DFT results

| formula | space group | lab value | theory | result |
|---|---|---|---|---|
| monoclinic Ag1 Ba2 Bi2 | #12 | - | r²SCAN+rVV10 | convex hull distance ΔE$_{hull}$ 62 meV/atom; cohesive energy of the solid 3.40 eV per atom; DOS at the Fermi level 0.05 per eV per atom; unrenormalised electronic heat capacity coefficient 0.60 mJ/(mol K²); density 7.29 g/cm³; spin-orbit-corrected formation energy per atom -0.844 eV per atom |
| orthorhombic Fe2 Ni5 V1 | #42 | - | DFT-r2SCAN | convex hull distance ΔE$_{hull}$ 88 meV/atom; cohesive energy of the solid 4.73 eV per atom; DOS at the Fermi level 0.76 per eV per atom; unrenormalised electronic heat capacity coefficient 14.32 mJ/(mol K²); density 8.48 g/cm³ |
| Mn3N4 | Pnma | - | DFT-r2SCAN | convex hull distance ΔE$_{hull}$ 185 meV/atom; cohesive energy of the solid 4.44 eV per atom; DOS at the Fermi level 0.19 per eV per atom; unrenormalised electronic heat capacity coefficient 3.15 mJ/(mol K²); density 5.49 g/cm³ |
| cubic Fe5 W1 | #216 | - | DFT-r2SCAN | convex hull distance ΔE$_{hull}$ 171 meV/atom; cohesive energy of the solid 5.04 eV per atom; DOS at the Fermi level 0.94 per eV per atom; unrenormalised electronic heat capacity coefficient 13.26 mJ/(mol K²); density 10.34 g/cm³; spin-orbit-corrected formation energy per atom 0.175 eV per atom |
| trigonal La1 Pt2 Sr1 Zn2 | #164 | - | DFT-r2SCAN | convex hull distance ΔE$_{hull}$ 7 meV/atom; cohesive energy of the solid 4.21 eV per atom; DOS at the Fermi level 0.72 per eV per atom; unrenormalised electronic heat capacity coefficient 10.20 mJ/(mol K²); density 8.97 g/cm³; spin-orbit-corrected formation energy per atom -0.844 eV per atom |
| tetragonal Ge1 Hf1 O4 | #141 | Ge1 Hf1 O4 (I41/a): bulk modulus = 242 GPa | first-order quasi-harmonic phonons in HSE06 (with r²SCAN's k-mesh correction) | orientationally averaged CLTE at room temperature calculated with HSE06 2.9 10⁻⁶/K; mean linear thermal expansion coefficient from 300 to 1000 K calculated with HSE06 3.9 10⁻⁶/K; average Grüneisen parameter at room temperature (HSE06) 0.71; HSE06 thermal pressure coefficient at room temperature 1.84 MPa/K; K$_R$ (300 K, HSE06) 212.0 GPa; isobaric molar heat capacity at room temperature using the HSE06 hybrid functional 109.2 J/(mol K) |
| Mg5Au6Zn | Immm | - | DFT-r2SCAN | convex hull distance ΔE$_{hull}$ 3 meV/atom; cohesive energy of the solid 3.09 eV per atom; DOS at the Fermi level 0.25 per eV per atom; unrenormalised electronic heat capacity coefficient 7.0 mJ/(mol K²); density 11.04 g/cm³; spin-orbit-corrected formation energy per atom -0.553 eV per atom |
| hexagonal close-packed Rh | - | Rh (Fm-3m): linear thermal expansion coefficient = 8.3 10⁻⁶/K (mean coefficient), Grüneisen parameter = 2.26 (at normal volume (V/V0 = 1)), heat capacity = 25 J/(mol K); Rh (fcc (A1), Fm-3m): linear thermal expansion coefficient = 8.5 10⁻⁶/K (273 to 373 K); Rh (phase not stated): linear thermal expansion coefficient = 8.5 10⁻⁶/K (313 K, semi-fused) | DFT-r2SCAN | softest optical mode frequency at q = 0 (negative if unstable) 150.7 cm⁻¹; linear CTE α$_{avg}$ (300 K) 8.401 10⁻⁶/K; linear thermal expansivity normal to the c-axis at room temperature 8.038 10⁻⁶/K; linear thermal expansion coefficient parallel to the c axis at room temperature 9.128 10⁻⁶/K; thermodynamic Grüneisen parameter γ$_{th}$ at room temperature 2.380; C$_p$(300 K) 25.16 J/(mol K) |
| MoS3 | Imma | - | PBEsol+DMFT | Sommerfeld constant 8.744 mJ/(mol K²) |
| rhombohedral Pt1 Rh1 | #166 | - | PBEsol+DMFT | Sommerfeld constant 9.398 mJ/(mol K²) |
| Co2CuAl3 | P4/mmm | - | PBEsol+DMFT | Sommerfeld constant 7.374 mJ/(mol K²) |
| La2GaAl2Ge | P-6m2 | - | DFT-r2SCAN | convex hull distance ΔE$_{hull}$ 0.0 meV/atom; cohesive energy of the solid 4.38 eV per atom; DOS at the Fermi level 0.41 per eV per atom; unrenormalised electronic heat capacity coefficient 5.82 mJ/(mol K²); density 5.44 g/cm³ |
| rhombohedral Ba2 Cl1 N1 | #166 | - | r²SCAN+rVV10 | vib. entropy (50 K) 24.0 J/(mol K); vib. entropy (100 K) 64.8 J/(mol K); vib. entropy (200 K) 122.4 J/(mol K); vib. entropy (298 K) 159.6 J/(mol K); vib. entropy (600 K) 227.6 J/(mol K); vib. entropy (1000 K) 278.0 J/(mol K) |
| hexagonal Nb1 S1 | #187 | - | r²SCAN, harmonic | ratio of upper to lower edge energy of the lowest-energy phonon gap with the r2SCAN meta-GGA (taken as 1 if gapless) 1.23; zero-point vibrational energy (ZPVE) from the r2SCAN meta-GGA 45.9 meV/atom; vib. entropy (298 K, r2SCAN) 48.6 J/(mol K) |
| tetragonal ordered Zr$_{0.2}$Ti$_{0.8}$Ru | #123 | - | DFT-r2SCAN | convex hull distance ΔE$_{hull}$ 27 meV/atom; cohesive energy of the solid 6.38 eV per atom; DOS at the Fermi level 0.25 per eV per atom; unrenormalised electronic heat capacity coefficient 1.18 mJ/(mol K²); density 8.73 g/cm³ |
| monoclinic La4 Pd1 S7 | #12 | - | DFT-r2SCAN | convex hull distance ΔE$_{hull}$ 88 meV/atom; cohesive energy of the solid 5.46 eV per atom; DOS at the Fermi level 0.13 per eV per atom; unrenormalised electronic heat capacity coefficient 3.7 mJ/(mol K²); density 4.92 g/cm³ |